{"formula": "LiH2PO4·H2O", "sg": "P21", "xc": "r2SCAN+D4", "magnetic moment [μB/formula unit]": 0.00}
{"formula": "cesium ruthenium phosphide (Cs3Ru4P5)", "sg": "C2/m", "xc": "r2SCAN+rVV10", "magnetic moment [μB/formula unit]": 0.00}
{"formula": "In2S5Te", "sg": "P3m1", "xc": "r2SCAN+rVV10", "magnetic moment [μB/formula unit]": 0.00}
{"formula": "copper platinum ruthenium oxide (Cu2PtRuO5)", "sg": "P2/m", "xc": "r2SCAN", "remark": "the magnetic order is undecided", "magnetic moment [μB/formula unit]": 0.38}
{"formula": "barium manganese iron fluoride (BaMn3FeF11)", "sg": "P63", "xc": "r2SCAN", "magnetic moment [μB/formula unit]": 10.00}
{"formula": "Hf-Ti-Fe compound HfTiFe4", "sg": "F-43m", "xc": "r2SCAN", "remark": "doubtful", "magnetic moment [μB/formula unit]": 7.12}
{"formula": "L10 FePt", "sg": "P4/mmm", "xc": "AM05", "remark": "in its own antiferromagnetic order", "magnetic moment [μB/formula unit]": 0.00}
{"formula": "CsAgNpS3", "sg": "Cmcm", "xc": "r2SCAN+rVV10", "remark": "the magnetic order is undecided", "magnetic moment [μB/formula unit]": 3.0}
{"formula": "cobalt silicide (Co3Si)", "sg": "P63/mmc", "xc": "PBEsol", "magnetic moment [μB/formula unit]": 2.87}
{"formula": "rubidium lithium bismuth fluoride (Rb2LiBiF6)", "sg": "Fm-3m", "xc": "r2SCAN", "magnetic moment [μB/formula unit]": 0.00}
{"formula": "Rb2NbCl4F2", "sg": "C2/m", "xc": "r2SCAN+rVV10", "magnetic moment [μB/formula unit]": 0.00}
{"formula": "RbNi4O8", "sg": "Cmcm", "xc": "r2SCAN+rVV10", "remark": "the magnetic order is undecided", "magnetic moment [μB/formula unit]": 0.98}
{"formula": "SrGa2Se4 (strontium selenogallate)", "sg": "Cc", "xc": "r2SCAN+D3", "magnetic moment [μB/formula unit]": 0.00}
{"formula": "La-Rh-Ga compound LaRh2Ga2", "sg": "P4/nmm", "xc": "r2SCAN+rVV10", "magnetic moment [μB/formula unit]": 0.00}
{"formula": "cubic KSbO3-type silver bismuthate", "xc": "r2SCAN", "magnetic moment [μB/formula unit]": 0.00}
{"formula": "indium bismuth selenide (In5BiSe)", "sg": "P-1", "xc": "r2SCAN+rVV10", "magnetic moment [μB/formula unit]": 0.00}